Simulation summary

r²SCAN predicts that Sr13Ti12GeO39 in R-3 has a net moment of 0.00 μB/formula unit.

r²SCAN predicts that FeZr$_{31}$N$_{32}$ in Pm-3m (remark: the magnetic order is undecided) has a net moment of 0.00 μB/formula unit.

r²SCAN gives WNi$_3$Cu$_2$ in Pmmn a net moment of 0.00 μB/formula unit.

r2SCAN+rVV10 gives Ag$_2$SeO$_3$ in P2$_1$/c a net moment of 0.00 μB/formula unit.

r2SCAN+U predicts that MgVO2 in P4mm has a net moment of 0.00 μB/formula unit.

PBE0 predicts that KBr2Cl in P2/m has a net moment of 0.00 μB/formula unit.

r²SCAN predicts that CsInSiF$_6$ in F-43m has a net moment of 0.00 μB/formula unit.

r2SCANh predicts that Ga$_2$VO$_4$ in Imma has a net moment of 0.00 μB/formula unit.

r²SCAN predicts that HfTeSe in P3m1 has a net moment of 0.00 μB/formula unit.

GGA-PBEsol gives Li$_2$CuAsO$_4$ in Pmn2$_1$ a net moment of 0.00 μB/formula unit.

GGA-PBEsol gives Sc$_2$CrAg in P4/mmm (remark: another spin order may be lower) a net moment of 2.03 μB/formula unit.

HSE gives RbGaSi7P2 in #11 a net moment of 0.00 μB/formula unit.